Computed values

| compound | space group | functional | result |
|---|---|---|---|
| Ga3AlSbP3 | Pm, #6 | MACE-MPA-0 (machine-learned potential) | modulus of rigidity (Hill average) 35.64 GPa; isotropic Young's modulus in the Voigt–Reuss–Hill (VRH) scheme 91.98 GPa; ν_H 0.290; empirical-model Hv 5.381 GPa; v_L (polycrystal) 5.450 km s⁻¹; v_t (polycrystal) 2.962 km s⁻¹ |
| In2Al2Se3Te | Pm | MACE-MPA-0+D3(BJ) (machine-learned potential) | modulus of rigidity (Hill average) 13.09 GPa; isotropic Young's modulus in the Voigt–Reuss–Hill (VRH) scheme 32.25 GPa; Γ-point frequency of the computational cell's topmost phonon branch 317.7 cm⁻¹; ν_H 0.232 |
| AlInN2 | P3m1 | PET-OMat-S+D3(BJ) (machine-learned potential) | modulus of rigidity (Hill average) 80.22 GPa; isotropic Young's modulus in the Voigt–Reuss–Hill (VRH) scheme 205.4 GPa; stiffness matrix element C11 262.2 GPa; stiffness matrix element C12 102.0 GPa; stiffness matrix element C13 87.46 GPa; stiffness matrix element C33 329.7 GPa |
| ScMnSi | P4/nmm, #129 | SevenNet-l3i5 (machine-learned potential) | modulus of rigidity (Hill average) 28.23 GPa; isotropic Young's modulus in the Voigt–Reuss–Hill (VRH) scheme 77.94 GPa; stiffness matrix element C11 111.1 GPa; stiffness matrix element C12 100.9 GPa; stiffness matrix element C13 94.42 GPa; stiffness matrix element C33 207.1 GPa |
| Pt2AuCu | P4/mmm, #123 | EAM (force field) | modulus of rigidity (Hill average) 45.23 GPa; isotropic Young's modulus in the Voigt–Reuss–Hill (VRH) scheme 126.5 GPa; stiffness matrix element C11 289.1 GPa; stiffness matrix element C12 167.8 GPa; stiffness matrix element C13 192.9 GPa; stiffness matrix element C33 208.8 GPa |
| AgCo2Al3 | P4/mmm, #123 | PET-OMAD-S (machine-learned potential) | modulus of rigidity (Hill average) 75.42 GPa; isotropic Young's modulus in the Voigt–Reuss–Hill (VRH) scheme 192.1 GPa; stiffness matrix element C11 278.3 GPa; stiffness matrix element C12 72.96 GPa; stiffness matrix element C13 103.5 GPa; stiffness matrix element C33 173.6 GPa |
| NaRhTe2 | P-3m1, #164 | PET-OMat-S (machine-learned potential) | modulus of rigidity (Hill average) 23.82 GPa; isotropic Young's modulus in the Voigt–Reuss–Hill (VRH) scheme 61.08 GPa; stiffness matrix element C11 99.49 GPa; stiffness matrix element C12 34.18 GPa; stiffness matrix element C13 30.54 GPa; stiffness matrix element C33 52.67 GPa |
| BeAg2I2Br2 | Fmm2 | DFT (PBEsol) | modulus of rigidity (Hill average) 6.26 GPa; isotropic Young's modulus in the Voigt–Reuss–Hill (VRH) scheme 16.77 GPa; Γ-point frequency of the computational cell's topmost phonon branch 493.6 cm⁻¹; energy relative to the composition-weighted average of BeAg2I4 and BeAg2Br4 in their I-42m forms -0.788 meV/atom; ν_H 0.340; v_L (polycrystal) 2.280 km s⁻¹ |
| YTiF6 | Fm-3m | SevenNet-l3i5 (machine-learned potential) | modulus of rigidity (Hill average) 28.59 GPa; isotropic Young's modulus in the Voigt–Reuss–Hill (VRH) scheme 77.18 GPa; stiffness matrix element C11 204.9 GPa; stiffness matrix element C12 26.03 GPa; stiffness matrix element C44 9.95 GPa; ν_H 0.350 |
| K3TeO4Cl | P-43m, #215 | MACE-MPA-0 (machine-learned potential) | modulus of rigidity (Hill average) 11.00 GPa; isotropic Young's modulus in the Voigt–Reuss–Hill (VRH) scheme 28.72 GPa; stiffness matrix element C11 42.37 GPa; stiffness matrix element C12 15.62 GPa; stiffness matrix element C44 9.66 GPa; ν_H 0.305 |